Calculated properties

PBEsol predicts that ZrCuPdAu in Pmmm has a volume of the conventional unit cell (4 atoms) of 64.60 Å³ and a volume per atom of 16.15 Å³.
r²SCAN predicts that WNb in Cmme has a volume of the conventional unit cell (8 atoms) of 134.7 Å³.
r²SCAN predicts that rhombohedral Ti₃W₄C₇ in R3 has a volume of the conventional unit cell (hexagonal axes, Z = 3) of 428.8 Å³ and a volume per atom of 10.21 Å³.
r²SCAN predicts that tetragonal Cu₃SnS₄ in I4̄2m has a volume of the conventional unit cell (16 atoms) of 308.2 Å³.
PBEsol predicts that Mo2N in I41/amd has a volume of the conventional unit cell of 141.4 Å³ and a number of atoms in the cell of 12.
MACE-MPA-0 (machine-learned potential) predicts that trigonal BaSr₂Pb₃O₉ in P3̄m1 has a volume of the conventional unit cell of 240.3 Å³ and a number of atoms in the cell of 15.
OFR2 gives orthorhombic TaNbRh₂Pt₂Zn₂ in C222 a volume of the conventional unit cell of 235.1 Å³, a number of formula units Z of 2 and a volume per atom of 14.70 Å³.
PBEsol gives hexagonal WMo₂N₃ in P6₃/mmc a volume of the conventional unit cell (Z = 2) of 117.9 Å³.
PBEsol predicts that Sr2RuFeSe6 in C2/m (remark: not the ground state) has a volume of the conventional unit cell of 440.6 Å³ and a number of formula units Z of 2.
PET-MAD-S 1.6 (machine-learned potential) predicts that Cd2Zn3Se2Te3 in R3m has a volume of the conventional unit cell (hexagonal axes) of 859.5 Å³, a number of formula units Z of 3 and a volume per atom of 28.65 Å³.
PBEsol predicts that hexagonal YbAl₂₆B₅₄ in P6/mmm has a volume of the conventional unit cell (81 atoms) of 693.4 Å³.
PBEsol gives hexagonal TmZnAl in P6₃/mmc a volume of the conventional unit cell (6 atoms) of 118.8 Å³.